First-principles data

* Pr2CoC (Immm): r2SCAN+DMFT at 600 K with a fixed double counting, paramagnetic (remark: 4f levels left out; 4f moments left out) theoretical paramagnetic-phase band gap from dynamical mean-field theory 0.0 eV, m*/m_band (DMFT) 1.19, DMFT Sommerfeld coefficient per mole of formula units 12.5 mJ/(mol K²), instantaneous local moment from dynamical mean-field theory 1.468 μ_B, long-time local moment from DMFT 0.26 μ_B